Calculated properties

| Compound | Symmetry | Functional | Result |
|---|---|---|---|
| Ni5Ge3 | C2/c | DFT (PBEsol) | volume of the conventional unit cell (32 atoms) 383.4 Å³ |
| CsGeCl3 | R3m | DFT (LDA) | volume of the conventional unit cell (hexagonal axes, 15 atoms) 403.5 Å³ |
| ordered Si0.5Sn0.5 | Fm-3m | MACE-MPA-0 (machine-learned potential) | volume of the conventional unit cell 177.7 Å³; number of atoms in the cell 8; volume per atom 22.22 Å³ |
| ZnS (zinc monosulfide) | P63mc | Stillinger-Weber (force field) | volume of the conventional unit cell 631.9 Å³; number of atoms in the cell 32; volume per atom 19.75 Å³ |
| BaInMg3 | I4mm | DFT (r2SCAN) | volume of the conventional unit cell 310.1 Å³; number of formula units Z 2 |
| ordered Hf0.5Zr0.5B2 | P6/mmm | DFT (r2SCAN) | volume of the conventional unit cell (6 atoms) 60.54 Å³ |
| ceria (ceric oxide) | - | DFT (r2SCAN) | volume of the conventional unit cell (12 atoms) 161.0 Å³ |
| As4Be2GeSi | I-4 | SCAN | volume of the conventional unit cell 308.9 Å³; number of formula units Z 2 |
| wurtzite indium monoarsenide | - | DFT (PBE) | volume of the conventional unit cell (4 atoms) 118.6 Å³; volume per atom 29.64 Å³ |
| InN3Sc2 | C2/m | DFT (LDA) | volume of the conventional unit cell 274.3 Å³; number of formula units Z 4; volume per atom 11.43 Å³ |
| Th3S3H3IBr2 | Cm | r2SCAN+rVV10 | volume of the conventional unit cell (Z = 2) 573.7 Å³ |
| Ba3SiO | Pnma | DFT (r2SCAN) | volume of the conventional unit cell 618.4 Å³; number of formula units Z 4; volume per atom 30.92 Å³ |
| HfO4Sr2 | Pbam | DFT (r2SCAN) | volume of the conventional unit cell (Z = 2) 207.8 Å³; volume per atom 14.84 Å³ |
| Ca2RuZn3 | R-3m | hybrid DFT (HSE06) | volume of the conventional unit cell (hexagonal axes) 343.7 Å³; number of formula units Z 3; volume per atom 19.10 Å³ |
| C2Ge2PbSi3 | P3m1 | DFT (r2SCAN) | volume of the conventional unit cell (Z = 1) 140.9 Å³ |
| vacancy-ordered double perovskite cesium titanium(IV) chloride | - | PET-OMAD-S (machine-learned potential) | volume of the conventional unit cell (36 atoms) 1057 Å³ |